Simulation summary

MACE-MPA-0 (machine-learned potential) run on Ga (space group Cmce), at 20 GPa (remark: doubtful: it relaxed to a cell whose proportions differ from the given one's by over 8%) finished: softest optical mode frequency at q = 0 (negative if unstable) = 91.53 cm^-1
PBEsol run on BiPdSe (space group P213) finished: clean-limit coherence length = 2570 nm, λep⟨(ħω)²⟩ = 77 meV², London penetration depth λL in the clean limit = 75 nm, ω_log = 11.2 meV